First-principles data

TlMoHBr6 in C2 by r²SCAN+U+rVV10 -> electron mass 2° off the a-axis 9.2 m_0, b-axis electron effective mass 41 m_0
orthorhombic BaCu2Se2 by r2SCAN -> b-axis electron effective mass 0.18 m_0, effective electron mass in the c direction 0.25 m_0, m_e* along a 0.83 m_0
C16H16ClNO4 in Cc by r²SCAN+rVV10 -> effective electron mass at 8° to the c direction 5.2 m_0, m_e* (8° from a*) 31 m_0
C9H11ClCu2O10 in Cmcm, orthorhombic by r²SCAN+rVV10 -> effective electron mass in the c direction 4.0 m_0
Ca2F2Se in I4/mmm, tetragonal by r2SCAN -> m_e* (∥ ab) 0.86 m_0, effective electron mass in the c direction 4.2 m_0
F6PdSrZn in P312, trigonal by r2SCAN -> m_e* (∥ ab) 21 m_0, effective electron mass in the c direction 16 m_0
O2Rb3S2V in Fmm2, orthorhombic by r²SCAN+rVV10 -> b-axis electron effective mass 1.1 m_0, m_e* along a 2.9 m_0, effective electron mass in the c direction 4.9 m_0
Mg2O7V2 in C2/c, monoclinic by r2SCAN -> electron mass 7° off the a-axis 3.0 m_0, electron mass 7° off the ab-plane normal 4.7 m_0, b-axis electron effective mass 18 m_0
CuF6FeFr in P1, triclinic by r²SCAN+U -> electron effective mass m_e* at 9° to [110] 38 m_0, electron effective mass m_e* at 10° to [1−10] 41 m_0
AcBiRb2Se4 in P2/m, monoclinic by r²SCAN+rVV10 -> b-axis electron effective mass 0.17 m_0, electron effective mass m_e* at 13° to [101] 0.67 m_0, electron effective mass m_e* at 8° to [10−1] 1.6 m_0
CeRb2ScSe4 in P2/m, monoclinic by r²SCAN+rVV10 -> b-axis electron effective mass 0.63 m_0, m_e* (5° from a*) 0.85 m_0, effective electron mass at 5° to the c direction 1.2 m_0
Mn11O16Zn in C222, orthorhombic by r²SCAN+U -> effective electron mass in the c direction 0.90 m_0, m_e* along a 1.1 m_0, b-axis electron effective mass 5.4 m_0
NbO12P3Zr in R3c, rhombohedral by r2SCAN -> m_e* (∥ ab) 3.8 m_0, effective electron mass in the c direction 3.2 m_0
Ba2La2MnO12W2 in R-3m, rhombohedral by r²SCAN+U -> m_e* (∥ ab) 2.1 m_0, effective electron mass in the c direction 20 m_0
CoCuF6Na2 in P21/c, monoclinic by r²SCAN+U -> effective electron mass at 10° to the c direction 6.2 m_0, b-axis electron effective mass 6.5 m_0, m_e* (10° from a*) 11 m_0
GaInLi2O4 in P2/m, monoclinic by r2SCAN -> effective electron mass in the c direction 0.35 m_0, b-axis electron effective mass 0.36 m_0, electron effective mass m* parallel to the reciprocal axis a* 0.49 m_0
Br4InNp in C2/c, monoclinic by r²SCAN+rVV10 -> effective electron mass in the c direction 35 m_0
AlBiIn2Se6 in C2/c, monoclinic by r²SCAN+rVV10 -> b-axis electron effective mass 0.30 m_0, effective electron mass at 2° to the c direction 0.31 m_0, m_e* (2° from a*) 3.2 m_0
P4Zn in P41212, tetragonal by r2SCAN -> m_e* (∥ ab) 1.3 m_0, effective electron mass in the c direction 2.1 m_0
O6PuRhZn in P-31c, trigonal by r2SCAN -> m_e* (∥ ab) 4.4 m_0
Cs3O9Pu2Sr in Cm, monoclinic by r2SCAN -> b-axis electron effective mass 3.4 m_0, m_e* along a 16 m_0
O8S2Sn in P21/c, monoclinic by r2SCAN -> electron mass 18° off the ab-plane normal 0.63 m_0, b-axis electron effective mass 0.67 m_0, electron mass 18° off the a-axis 0.68 m_0
YbAg3Cl6 in P-1 by r²SCAN+rVV10 -> electron effective mass m_e* at 5° to [101] 2.9 m_0, electron effective mass m_e* at 7° to [1−10] 27 m_0, electron effective mass m_e* at 9° to [01−1] 33 m_0
BiInS2 in R3m, rhombohedral by r²SCAN+rVV10 -> m_e* (∥ ab) 0.40 m_0, effective electron mass in the c direction 0.33 m_0
H6Ir2MgTh in R-3m, rhombohedral by r2SCAN -> m_e* (∥ ab) 0.77 m_0, effective electron mass in the c direction 0.62 m_0
C5H6OS2 in P21/c, monoclinic by r²SCAN+rVV10 -> b-axis electron effective mass 2.1 m_0, m_e* along a 2.2 m_0, effective electron mass in the c direction 15 m_0
Mn3O8P2 in P21/c, monoclinic by r²SCAN+U -> b-axis electron effective mass 0.46 m_0, effective electron mass at 11° to the c direction 0.48 m_0, m_e* (11° from a*) 0.48 m_0
Cu3O8Pb2SmSr2 in P4/mmm, tetragonal by r2SCAN -> m_e* (∥ ab) 0.68 m_0, effective electron mass in the c direction 2.8 m_0
CeCsS2 in R-3m, rhombohedral by r²SCAN+rVV10 -> m_e* (∥ ab) 0.75 m_0, effective electron mass in the c direction 0.71 m_0
Ag5AuF8 in I-4, tetragonal by r2SCAN -> m_e* (∥ ab) 5.6 m_0, effective electron mass in the c direction 15 m_0
Cs2NpO6Sr2 in C2/m, monoclinic by r2SCAN -> m_e* (8° from a*) 14 m_0, b-axis electron effective mass 22 m_0, effective electron mass at 8° to the c direction 28 m_0
SrAg2GeS4 in I222 by r2SCAN -> m_e* along a 0.20 m_0, b-axis electron effective mass 0.28 m_0, effective electron mass in the c direction 0.45 m_0